Simulation summary

Formula, Symmetry, Case, Theory, Phonon-limited resistivity at 300 K [μΩ cm]
cubic RhMg, Pm-3m, in the RhAl lattice, DFT (r2SCAN), 3